First-principles data

According to r2SCAN, atokite (SnPd$_3$) has a NN Pd–Pd separation of 2.83 angstrom and a d$_{NN}$(Pd–Sn) of 2.83 angstrom.